Task: estimate the HSE result for Al$_2$CuO$_4$ spinel.
Answer: volume of the conventional unit cell 527.5 Å³ and number of formula units Z 8

Task: estimate the r²SCAN result for LaY$_4$Sb$_5$ [I4/m, no. 87].
Answer: cell volume (Z = 2) 620.8 Å³

Task: estimate the r²SCAN result for CuErO6Y2 [P-1, no. 2].
Answer: volume of the unit cell 127.5 Å³, number of formula units Z 1 and volume per atom 12.75 Å³

Q: What does SevenNet-0 (machine-learned potential) give for In$_2$Ru$_2$YC [P4/mmm, no. 123]?
A: The conventional cell volume is 108.7 Å³ and the number of formula units Z is 1.

Task: estimate the GGA-PBEsol result for β-FeB [Pnma, no. 62].
Answer: unit cell volume (Z = 4) 62.49 Å³

Task: estimate the GGA-PBEsol result for TiV2NbO8 [Cmm2].
Answer: unit cell volume (Z = 2) 249.3 Å³

Q: What does Stillinger-Weber (force field) give for Hg$_4$CdSeTe$_4$ [Imm2, no. 44]?
A: The unit cell volume is 651.9 Å³ and the number of formula units Z is 2.

Task: estimate the r²SCAN result for BiInO3 [Pnma].
Answer: volume of the conventional unit cell 275.9 Å³ and number of formula units Z 4